Q: What does r²SCAN give for B1 gallium nitride?
A: The electron Fröhlich coupling constant is 0.757, the electron polaron binding energy is 64 meV, the polaron-renormalized electron effective mass is 0.28 m₀, the hole polaron coupling constant (Froehlich alpha) is 1.38, the stabilisation energy of the hole polaron is 118 meV and the effective mass of the hole polaron is 0.91 m₀.